First-principles data

| Crystal | Space group | Functional | Bulk modulus [GPa] |
|---|---|---|---|
| LAMOX | P-1 | r2SCAN+U | 95 |
| Ni7Co2 | P-31m | r2SCAN | 223 |
| SnRhRu2Sc4 | R-3m | r2SCAN | 133 |
| TiNbPt2 | Cmmm | r2SCAN | 227 |
| AlPbF7 | P21 | r2SCAN | 56 |
| Ge3MoTe3O2F16 | C2 | r2SCAN+D4 | 23 |
| SnZn12 | I4/mmm | r2SCAN | 80 |
| Cu2MgCaP2 | P-3m1 | r2SCAN | 85 |